Computed values

DFT-r2SCAN predicts that the (01-1) facet of Cu9O2(PO4)4(OH)2 [P-1] (O-terminated, with Cu beneath, from the bulk band edges) has a VBM depth below vacuum of 6.4 eV.
DFT-r2SCAN gives the (131) facet of Hg2XeF6 [Cmce] a VBM depth below vacuum of 7.6 eV.
DFT-r2SCAN gives the (010) facet of Si2BP [I212121] a VBM depth below vacuum of 5.2 eV.
DFT-HSE06 gives the (100) surface of Cs2KTbCl6 [Fm-3m] (ending in half a plane of Cs over Cl, from the bulk band edges) (remark: 4f levels left out) a VBM depth below vacuum of 7.1 eV.
DFT-HSE06 gives the (011) facet of BaSm2CoO5 [Immm] (terminated by half a layer of Ba, with O beneath, from the bulk band edges) (remark: 4f levels left out) a VBM depth below vacuum of 3.2 eV.
rMS-RPBEl gives the (11-20) surface of In3Al2N2P3 [R3m] (5.7 Å film) a VBM depth below vacuum of 5.2 eV.
DFT-r2SCAN predicts that the (11-20) facet of ordered In0.2Ga0.8P [R3m] (5.9 Å film) has a VBM depth below vacuum of 5.6 eV.
DFT-r2SCAN predicts that the (110) surface of BaMg2Si2O7 [C2/c] (ending in half a plane of O over O, from the bulk band edges) has a VBM depth below vacuum of 7.2 eV.
DFT-r2SCAN gives the (001) surface of Ba2Si(BF4)2F6 [C2/m] a VBM depth below vacuum of 10.8 eV.
DFT-r2SCAN predicts that the (101) facet of Sr2BN2Cl [Pnma] (Sr-terminated, with N, Cl and B beneath, from the bulk band edges) has a VBM depth below vacuum of 3.1 eV.
DFT-PBEsol predicts that the (11-20) facet of Mg2Pb3S3Se2 [R-3m] (4.0 Å film) has a VBM depth below vacuum of 5.3 eV.
DFT-HSE06 predicts that the (010) facet of Zn2WO4 [C2/c] (terminated by 2 O, with 2 Zn beneath, from the bulk band edges) has a VBM depth below vacuum of 5.9 eV.